Computed values

With r²SCAN, we obtain for CaMg$_2$Si$_2$ (I4/mmm, no. 139) a bulk modulus B of 58 GPa.

With r²SCAN, we obtain for Ge$_2$TeS (P2$_1$/m, no. 11) a Bader volume averaged over Ge sites of 20.4 Å3, a Bader volume averaged over Te sites of 34.7 Å3 and a Bader volume averaged over S sites of 25.4 Å3.

Calculations on Pb2MnAlO2(BO3)2 (P21/c) with r²SCAN+U yield a μ_0M_s of 0.27 T.

Calculations on Ag$_2$NiMn$_2$S$_6$ (C2/m, no. 12) with r²SCAN yield an effective mass m$_n$* for electrons 2° away from the a axis of 0.91 m₀, an electron effective mass along b of 1.4 m₀ and a m$_e$* at 2° from the ab-plane normal of 6.3 m₀.

With r²SCAN, we obtain for FeCo2Pt8 (C2/m) a V$_{zz}$(Fe) of -1.07 ×10²¹ V/m², a V$_{zz}$(Co) of -4.72 ×10²¹ V/m², a magnitude of the Co quadrupole coupling constant of 47.9 MHz and a highest ν$_{NQR}$(Co) of 10.2 MHz.

With r²SCAN, we obtain for In$_4$BSb$_5$ (Imm2, no. 44) a minimum optical phonon frequency ω$_{min}$ at the Γ point (imaginary modes negative) of 35.91 1/cm.

Calculations on the PrHg (111)/CaGa$_4$O$_7$ (100) interface with r²SCAN+rVV10 (remark: this method failed a lab check: work of separation) yield an ideal work of separation (W$_{sep}$) of 2.84 J/m².

Calculations on gallium vanadate (I$\bar{4}$, no. 82) with SCAN (remark: doubtful: it includes the strain energy of another functional's geometry) yield a formation energy of -2.33 eV atom⁻¹.

With r²SCAN, we obtain for MgAu$_2$Zn$_2$ (I4/mmm, no. 139) a formation energy of -0.33 eV atom⁻¹.

With r²SCAN, we obtain for Ti$_4$Co$_2$Pt$_3$ (P$\bar{3}$m1, no. 164) a plasma frequency of 2.04 eV, a root-mean-square Fermi velocity of 2.19 ×10⁵ m/s, a λ × ρ$_0$ of 27.9 ×10⁻¹⁶ Ω m², a smallest intraband plasma frequency of 1.80 eV, a highest plasma frequency ω$_p$ in any direction of 2.45 eV and a ρλ product along the best axis of 19.1 ×10⁻¹⁶ Ω m².

Calculations on electrons in bismuth metasilicate (C2/c, no. 15) with HSE06 + SOC yield a S (900 K, doping 1e+18 cm⁻³) of -720 μV K⁻¹, a S (900 K, doping 1e+19 cm⁻³) of -521 μV K⁻¹, a S (900 K, doping 1e+20 cm⁻³) of -324 μV K⁻¹ and a S (900 K, doping 1e+21 cm⁻³) of -132 μV K⁻¹.

Calculations on Bi$_2$GeN (P6$_3$/mmc, no. 194) with MACE-MPA-0 (machine-learned potential) yield a VRH shear modulus G of 17.97 GPa, a Young's modulus (Voigt–Reuss–Hill average) of 50.12 GPa, a c$_{11}$ of 100.6 GPa, a c$_{12}$ of 79.21 GPa, a c$_{13}$ of 61.46 GPa and a c$_{33}$ of 106.4 GPa.

With r²SCAN, we obtain for Tb$_2$Ru$_3$Si$_5$ (Ibam, no. 72) a real part of the dielectric constant at a wavelength of 633 nm of 8.5 and an ε″(633 nm) of 15.

With r²SCAN, we obtain for Bi$_3$AmRu$_4$O$_{14}$ (R$\bar{3}$m, no. 166) an Am magnetic moment of 5.22 Bohr magnetons.

Calculations on Ta$_4$SnC$_2$As (P$\bar{6}$m2, no. 187) with PET-OMat-S (machine-learned potential) yield a VRH shear modulus G of 98.75 GPa, a Young's modulus (Voigt–Reuss–Hill average) of 250.7 GPa, a c$_{11}$ of 292.1 GPa, a c$_{12}$ of 93.93 GPa, a c$_{13}$ of 135.8 GPa and a c$_{33}$ of 328.4 GPa.

With GGA-PBEsol, we obtain for Ga$_3$AlN$_2$P$_2$ (P3m1, no. 156) (+1.5% uniaxial strain parallel to [11$\bar{2}$0]) a theoretical electronic band gap of 0.00 eV.